Simulation summary

r2SCAN predicts that GeSi2 (space group P42/ncm) has a magnetic moment per formula unit of 0.00 μB.
PBE0 gives Heusler Co2TiAl (space group Fm-3m, No. 225) (remark: in its own antiferromagnetic order) a magnetic moment per formula unit of 0.00 μB.
HSE06 predicts that the sodium yttrium beryllium fluoride NaYBe2F8 (space group I-4m2, No. 119) has a magnetic moment per formula unit of 0.00 μB.
r²SCAN+rVV10 predicts that CrAsO4 (chromium arsenate) (space group I4_1md, No. 109) has a magnetic moment per formula unit of 0.00 μB.
PBEsol+SOC gives ReNCl (space group P4/nmm, No. 129) (remark: doubtful) a magnetic moment per formula unit of 0.05 μB.
r²SCAN+rVV10 gives CoCl2·2H2O (space group C2/m) a magnetic moment per formula unit of 0.00 μB.
r2SCAN predicts that the calcium iridium germanide CaIr2Ge2 (space group I4/mmm, No. 139) has a magnetic moment per formula unit of 0.00 μB.
LDA predicts that intermetallic TiIn (space group P-6m2, No. 187) has a magnetic moment per formula unit of 0.00 μB.
revPBE predicts that the copper nickel titanium oxide CuNiTi2O6 (space group R3, No. 146) (remark: another spin order may be lower) has a magnetic moment per formula unit of 3.00 μB.
PBEsol gives intermetallic FeCo2 (space group I4/mmm, No. 139) a magnetic moment per formula unit of 5.75 μB.
HSE06 gives CrInSe3 (space group Cmc21) (remark: other calculations of this phase find no net moment) a magnetic moment per formula unit of 3.0 μB.
r2SCAN predicts that ZnGeI4 (space group Cmcm) has a magnetic moment per formula unit of 0.00 μB.
r²SCAN+rVV10 gives intermetallic TiPtIn (space group F-43m, No. 216) a magnetic moment per formula unit of 1.00 μB.
PBE gives the iron nickel boride FeNi3B4 (space group Pm, No. 6) (remark: another spin order may be lower) a magnetic moment per formula unit of 0.69 μB.
PBEsol gives NaNiO2 (space group P-1) a magnetic moment per formula unit of 0.00 μB.
PBEsol predicts that Pa2GeAs2 (space group P4/nmm) has a magnetic moment per formula unit of 0.00 μB.
r2SCAN gives intermetallic Y2AgGa3 (space group P3m1, No. 156) a magnetic moment per formula unit of 0.00 μB.
r2SCAN gives Pb2O3 (lead sesquioxide) (space group R-3, No. 148) a magnetic moment per formula unit of 0.00 μB.
r²SCAN+U predicts that the sodium lithium chromium chloride NaLi2CrCl6 (space group C2/c, No. 15) has a magnetic moment per formula unit of 0.00 μB.
r²SCAN+U predicts that the vanadium molybdenum oxide V2Mo2O11 (space group P-1, No. 2) has a magnetic moment per formula unit of 0.00 μB.
r²SCAN+rVV10 predicts that magnesium aluminate spinel has a magnetic moment per formula unit of 0.00 μB.
r2SCAN predicts that the scandium titanium nitride ScTi2N3 (space group I4/mmm, No. 139) has a magnetic moment per formula unit of 0.00 μB.
PBEsol gives EuSi2 (europium disilicide) (space group I4_1/amd, No. 141) (remark: other calculations of this phase find no net moment) a magnetic moment per formula unit of 6.85 μB.
r2SCAN predicts that hexagonal Pd2Ge (space group P-62m, No. 189) has a magnetic moment per formula unit of 0.00 μB.
r2SCAN gives the strontium rhodium platinum boride Sr2Rh4PtB4 (space group Fmmm, No. 69) a magnetic moment per formula unit of 0.00 μB.
PBEsol predicts that intermetallic WCrPd6 (space group Pmm2, No. 25) has a magnetic moment per formula unit of 0.00 μB.
PBEsol+SOC gives Na2Fe2OSe2 (space group I4/mmm, No. 139) (remark: other calculations of this phase find no net moment) a magnetic moment per formula unit of 7.93 μB.
r2SCAN predicts that intermetallic CeNi3 (space group R-3m, No. 166) (remark: the magnetic order is undecided) has a magnetic moment per formula unit of 0.15 μB.
HSE06 gives W2MnS4Se2 (space group P3m1, No. 156) (remark: not the ground state) a magnetic moment per formula unit of 3.00 μB.
r2SCAN gives intermetallic Na2PtCuSn2 (space group P3m1, No. 156) a magnetic moment per formula unit of 0.00 μB.
r2SCAN predicts that the aluminum vanadium oxide AlVO3 (space group R-3, No. 148) (remark: the magnetic order is undecided) has a magnetic moment per formula unit of 0.00 μB.
r2SCAN gives the protactinium platinum aluminum silicide PaPt2AlSi (space group P4/nmm, No. 129) a magnetic moment per formula unit of 0.00 μB.